DFT results

The point defect Va_S[0] (site 3 of 7) in ordered Hf0.75Ti0.25S1.75Se0.25 (Cm) (36-atom cell, from the pure elements) was studied in HSE06+D3(BJ) (remark: doubtful: it includes the strain energy of another functional's geometry), where its formation enthalpy equals 3.4 eV.